Simulation summary

formula; space group; system; theory; lowest optical phonon at the zone centre (negative if imaginary) [cm⁻¹]; mean electronic relative permittivity; long-wavelength refractive index (mean over directions)
InAl3Sb4; #25; [100] axis strained uniaxially by +1.6%; r²SCAN; 49.48; 11.20; 3.347